Computed values

rhombohedral manganese monofluoride (R-3m, No. 166) was studied in r2SCAN+U, where its magnetic moment equals 0.00 μB/atom.
Within r2SCAN, trigonal ReO(CN) (P3m1, No. 156) is found to have a magnetic moment of 0.00 μB/atom.
AgCoF3 (R-3) was studied in r2SCAN+U (remark: the magnetic order is undecided), where its magnetic moment equals 0.60 μB/atom.
orthorhombic Mn-Fe-Pt-Ni compound MnFePtNi (Pmmm, No. 47) (+2.4% biaxial strain in the (010) plane) was studied in WC, where its magnetic moment equals 1.75 μB/atom.
Within r2SCAN, monoclinic Cu3GeO5 (P2/m, No. 10) (remark: the magnetic order is undecided) is found to have a magnetic moment of 0.00 μB/atom.
GdPdN (P4/nmm) was studied in PBE, where its magnetic moment equals 2.31 μB/atom.
MgHg3In2 (P-6m2) was studied in r2SCAN, where its magnetic moment equals 0.00 μB/atom.
hexagonal lanthanum copper bromide La3Cu2Br2 (P-6m2, No. 187) was studied in r2SCAN, where its magnetic moment equals 0.00 μB/atom.